CaSc4S6 (space group Cmcm) by r²SCAN → average Ca Bader charge 1.53 e, average Sc Bader charge 1.76 e, average S Bader charge -1.43 e
triclinic intermetallic Pd<sub>5</sub>Cu<sub>2</sub>Ag<sub>2</sub> (space group P-1, triclinic) by r²SCAN → average Pd Bader charge -0.14 e, average Cu Bader charge 0.26 e, average Ag Bader charge 0.09 e
orthorhombic intermetallic Pr<sub>2</sub>Zn<sub>5</sub>Pb (space group Cmcm, orthorhombic) by r²SCAN → average Pr Bader charge 1.45 e, average Zn Bader charge -0.34 e, average Pb Bader charge -1.18 e
tetragonal intermetallic La<sub>2</sub>ZnAl<sub>7</sub> (space group P4mm, tetragonal) by r²SCAN → average La Bader charge 1.35 e, average Al Bader charge -0.13 e
Ag2Au9Ge (space group P4/mmm) by r²SCAN → average Ag Bader charge 0.30 e, average Au Bader charge -0.12 e, average Ge Bader charge 0.48 e
MgZrWO6 (space group P42nm) by r²SCAN → average Mg Bader charge 1.77 e, average Zr Bader charge 2.71 e, average W Bader charge 3.20 e, average O Bader charge -1.28 e
rhombohedral TlScTe<sub>2</sub> (thallium scandium telluride) (space group R-3m, rhombohedral) by r2SCAN+rVV10 → average Tl Bader charge 0.49 e, average Sc Bader charge 1.69 e, average Te Bader charge -1.09 e
Fe (space group R-3m) by r²SCAN → average Fe Bader charge 0.00 e
orthorhombic intermetallic Au<sub>2</sub>CuGa (space group Amm2, orthorhombic) by r²SCAN → average Au Bader charge -0.51 e, average Cu Bader charge 0.33 e, average Ga Bader charge 0.68 e
triclinic C<sub>22</sub>H<sub>18</sub>Cr<sub>2</sub>HgO<sub>10</sub> (space group P-1, triclinic) by r2SCAN+rVV10 → average Cr Bader charge 1.20 e, average Hg Bader charge 0.21 e, average H Bader charge 0.08 e, average C Bader charge 0.36 e, average O Bader charge -1.21 e
La2MgPd4P3 (space group P-4m2) by r²SCAN → average La Bader charge 1.60 e, average Mg Bader charge 1.55 e, average Pd Bader charge -0.63 e, average P Bader charge -0.75 e
triclinic intermetallic YPd<sub>4</sub>Au<sub>7</sub> (space group P-1, triclinic) by r²SCAN → average Y Bader charge 1.82 e, average Pd Bader charge -0.08 e, average Au Bader charge -0.21 e
hexagonal Y<sub>3</sub>IrIn<sub>3</sub>Si<sub>2</sub> (yttrium iridium indium silicide) (space group P-62m, hexagonal) by r²SCAN → average Y Bader charge 1.62 e, average Ir Bader charge -1.81 e, average In Bader charge 0.05 e, average Si Bader charge -1.60 e
tetragonal intermetallic Rh<sub>2</sub>PtZn<sub>3</sub> (space group P4/mmm, tetragonal) by r²SCAN → average Rh Bader charge -0.47 e, average Pt Bader charge -0.67 e, average Zn Bader charge 0.54 e
BaMg2Sn2 (space group P4/nmm) by r²SCAN → average Ba Bader charge 1.23 e, average Mg Bader charge 1.44 e, average Sn Bader charge -2.06 e
orthorhombic V<sub>3</sub>O<sub>5</sub>F (space group Pmn2<sub>1</sub>, orthorhombic) by r2SCAN+U → average V Bader charge 2.16 e, average O Bader charge -1.14 e, average F Bader charge -0.77 e
NaTlW2O8 (space group P2/c) by r²SCAN → average Na Bader charge 0.90 e, average Tl Bader charge 1.75 e, average W Bader charge 3.09 e, average O Bader charge -1.10 e
tetragonal intermetallic V<sub>7</sub>Ni (space group I4/mmm, tetragonal) by r²SCAN → average V Bader charge 0.19 e, average Ni Bader charge -1.31 e
monoclinic MnZr<sub>2</sub>TaO<sub>8</sub> (manganese zirconium tantalum oxide) (space group C2/m, monoclinic) by r2SCAN+U → average Mn Bader charge 1.88 e, average Zr Bader charge 2.71 e, average Ta Bader charge 3.07 e, average O Bader charge -1.30 e
monoclinic NbKOI<sub>4</sub> (space group C2, monoclinic) by r2SCAN+rVV10 → average K Bader charge 0.82 e, average Nb Bader charge 2.19 e, average O Bader charge -1.04 e, average I Bader charge -0.49 e
hexagonal intermetallic Mg<sub>6</sub>AuAl<sub>2</sub> (space group P-62m, hexagonal) by r²SCAN → average Mg Bader charge 1.46 e, average Au Bader charge -3.35 e, average Al Bader charge -2.69 e
tetragonal intermetallic AuIn<sub>2</sub>Ga<sub>2</sub> (space group P4/mbm, tetragonal) by r²SCAN → average Au Bader charge -0.85 e, average In Bader charge 0.30 e, average Ga Bader charge 0.13 e
tetragonal LaMnCoP<sub>2</sub> (lanthanum manganese cobalt phosphide) (space group I-4m2, tetragonal) by r²SCAN → average La Bader charge 1.56 e, average Mn Bader charge 0.71 e, average Co Bader charge 0.14 e, average P Bader charge -1.20 e
monoclinic Bi<sub>2</sub>MnSe<sub>4</sub> (bismuth manganese selenide) (space group C2/m, monoclinic) by r2SCAN+rVV10 → average Bi Bader charge 1.14 e, average Mn Bader charge 1.18 e, average Se Bader charge -0.86 e